Calculated properties

Compound; Space group; Theory; Remark; Result
TiV₂O₆; P4₁2₁2, No. 92; r2SCAN+U; the magnetic order is undecided; "maximum local magnetic moment 0.77 Bohr magnetons; magnetization 0.23 T; energy gain of the FM state over the most stable alternative spin configuration 0.0 meV per magnetic atom"
Mg₂AlCr₃S₈; R3̄m, No. 166; r2SCAN meta-GGA; -; "maximum local magnetic moment 2.79 Bohr magnetons; magnetization 0.00 T; energy gain of the FM state over the most stable alternative spin configuration -5 meV per magnetic atom"
NaCa₅Cr₄Si₅O₂₀(AsO₄); I4̄c2, No. 120; r2SCAN+U; -; "maximum local magnetic moment 2.43 Bohr magnetons; magnetization 0.00 T; energy gain of the FM state over the most stable alternative spin configuration -1 meV per magnetic atom"
BaCaMg; I4mm; r2SCAN meta-GGA; the magnetic order is undecided; "maximum local magnetic moment 0.03 Bohr magnetons; magnetization 0.01 T; abs(P(E_F)) 21 %; energy gain of the FM state over the most stable alternative spin configuration 2 meV per magnetic atom"